Simulation summary

r2SCAN run on holmium ruthenium phosphide (HoRu2P2) in #139 finished: volumetric mass density = 9.25 g/cm3, energy above the convex hull of competing phases = -24 meV/atom, DOS at the Fermi level = 0.36 per eV per atom